DFT results

At the r2SCAN with HSE06 band edges level, sulfur-site nitrogen (N_S) in olivine-type Mg₂SiS₄ (Pnma, #62) (on the 4c site with fractional coordinates (0.07, 0.25, 0.74)) (remark: further charges may be stable) shows a zero phonon line (electron capture at charge 0) of 3.08 eV, a relaxation energy (electron capture at charge 0) of 0.85 eV, a mean phonon energy (electron capture at charge 0) of 46 meV, a lower bound on the Huang Rhys factor (electron capture at charge 0) of 18.6, a classical barrier to nonradiative capture (electron capture at charge 0) of 1.46 eV and an emission peak if radiative (electron capture at charge 0) of 2.23 eV.
According to r2SCAN with HSE06 band edges, N vacancy in orthorhombic MgGeN2 (Pna21) (site 4a at 0.1 0.14 0.41) has a zero phonon line (hole capture at charge 0) of 2.77 eV, a relaxation energy (hole capture at charge 0) of 0.65 eV, a mean phonon energy (hole capture at charge 0) of 60 meV, a lower bound on the Huang Rhys factor (hole capture at charge 0) of 10.8, a classical barrier to nonradiative capture (hole capture at charge 0) of 1.73 eV and an emission peak if radiative (hole capture at charge 0) of 2.12 eV.
At the r2SCAN with HSE06 band edges level, an oxygen interstitial (Oᵢ) in BiScO₃ (bismuth scandate) (R3c, #161) (remark: further charges may be stable) shows a zero phonon line (electron capture at charge 0) of 2.40 eV and a relaxation energy (electron capture at charge 0) of 2.72 eV.
At the r2SCAN with HSE06 band edges level, oxygen-site nitrogen (N_O) in Ba₂YC₂O₆F₃ (Pbcn, #60) (8d: 0.2, 0.12, 0.86) shows a zero phonon line (electron capture at charge 0) of 4.26 eV, a relaxation energy (electron capture at charge 0) of 1.39 eV, a mean phonon energy (electron capture at charge 0) of 88 meV, a lower bound on the Huang Rhys factor (electron capture at charge 0) of 15.8, a classical barrier to nonradiative capture (electron capture at charge 0) of 1.47 eV and an emission peak if radiative (electron capture at charge 0) of 2.87 eV.
According to r2SCAN with HSE06 band edges, oxygen-site nitrogen (N_O) in CaTi2O4-type magnesium aluminum oxide (crystallographic site 4a located at 0, 0, 0) (remark: further charges may be stable) has a zero phonon line (electron capture at charge 0) of 4.69 eV, a relaxation energy (electron capture at charge 0) of 1.65 eV, a mean phonon energy (electron capture at charge 0) of 79 meV, a lower bound on the Huang Rhys factor (electron capture at charge 0) of 20.8 and an emission peak if radiative (electron capture at charge 0) of 3.03 eV.
According to r2SCAN+rVV10 with HSE06 band edges, an antimony vacancy defect (Vac_Sb) in MgCaSrSbAs (Cmc2₁, #36) has a zero phonon line (electron capture at charge +2) of 1.11 eV, a relaxation energy (electron capture at charge +2) of 0.32 eV, a mean phonon energy (electron capture at charge +2) of 22 meV, a lower bound on the Huang Rhys factor (electron capture at charge +2) of 14.3, a classical barrier to nonradiative capture (electron capture at charge +2) of 0.49 eV and an emission peak if radiative (electron capture at charge +2) of 0.79 eV.
At the r2SCAN+rVV10 with HSE06 band edges level, an arsenic vacancy defect (Vac_As) in MgCaBaAsP (Cmc2₁, #36) (remark: further charges may be stable) shows a zero phonon line (electron capture at charge +2) of 0.83 eV, a relaxation energy (electron capture at charge +2) of 0.28 eV, a mean phonon energy (electron capture at charge +2) of 25 meV, a lower bound on the Huang Rhys factor (electron capture at charge +2) of 11.1, a classical barrier to nonradiative capture (electron capture at charge +2) of 0.27 eV and an emission peak if radiative (electron capture at charge +2) of 0.55 eV.
According to DD-RSH-CAM, antisite selenium on the tungsten sublattice (Se_W) in 2H-tungsten diselenide has a zero phonon line (hole capture at charge -1) of 0.90 eV, a relaxation energy (hole capture at charge -1) of 0.03 eV, an emission peak if radiative (hole capture at charge -1) of 0.87 eV and an emission width at 300 K (hole capture at charge -1) of 0.10 eV.
At the r2SCAN with HSE06 band edges level, S vacancy in B2CS (I-42d) (remark: further charges may be stable) shows a zero phonon line (electron capture at charge +1) of 1.34 eV, a relaxation energy (electron capture at charge +1) of 0.22 eV, a mean phonon energy (electron capture at charge +1) of 74 meV, a lower bound on the Huang Rhys factor (electron capture at charge +1) of 3.0, a classical barrier to nonradiative capture (electron capture at charge +1) of 1.40 eV and an emission peak if radiative (electron capture at charge +1) of 1.11 eV.
According to r2SCAN with HSE06 band edges, vanadium-site nickel (Ni_V) in VSr₂N₃ (C2/c, #15) (remark: further charges may be stable) has a zero phonon line (hole capture at charge -2) of 1.57 eV, a relaxation energy (hole capture at charge -2) of 0.44 eV, a mean phonon energy (hole capture at charge -2) of 55 meV, a lower bound on the Huang Rhys factor (hole capture at charge -2) of 8.0, a classical barrier to nonradiative capture (hole capture at charge -2) of 0.71 eV and an emission peak if radiative (hole capture at charge -2) of 1.12 eV.
According to r2SCAN with HSE06 band edges, a sulfur vacancy defect (Vac_S) in chalcopyrite copper gallium disulfide (I4̄2d, #122) has a zero phonon line (hole capture at charge -1) of 1.68 eV, a relaxation energy (hole capture at charge -1) of 0.44 eV, a mean phonon energy (hole capture at charge -1) of 16 meV, a classical barrier to nonradiative capture (hole capture at charge -1) of 0.88 eV, an emission peak if radiative (hole capture at charge -1) of 1.24 eV and an emission width at 300 K (hole capture at charge -1) of 0.36 eV.
According to r2SCAN with HSE06 band edges, O on As's site in chalcopyrite Ga2AsP (I-42d) has a zero phonon line (electron capture at charge 0) of 1.09 eV, a relaxation energy (electron capture at charge 0) of 0.49 eV, a mean phonon energy (electron capture at charge 0) of 10 meV, a lower bound on the Huang Rhys factor (electron capture at charge 0) of 47.4, a classical barrier to nonradiative capture (electron capture at charge 0) of 0.18 eV and an emission peak if radiative (electron capture at charge 0) of 0.60 eV.